{"compound": "ErNi₂Ge₂", "space_group": "I4/mmm", "method": "r²SCAN", "root-mean-square Fermi velocity [×10⁶ m/s]": 0.51, "ħω_ln [meV]": 12, "Allen–Dynes root-mean-square phonon frequency ω_2 [meV]": 16, "λ⟨(ħω)²⟩ [meV²]": 120, "phonon energy ħω where cumulative λ(ω) reaches λ/2 [meV]": 11, "maximum phonon energy [meV]": 34}
{"compound": "Ta₂GaC MAX phase", "method": "PBEsol + SOC", "root-mean-square Fermi velocity [×10⁶ m/s]": 0.54, "ħω_ln [meV]": 19, "Allen–Dynes root-mean-square phonon frequency ω_2 [meV]": 34, "λ⟨(ħω)²⟩ [meV²]": 470, "phonon energy ħω where cumulative λ(ω) reaches λ/2 [meV]": 18, "maximum phonon energy [meV]": 85}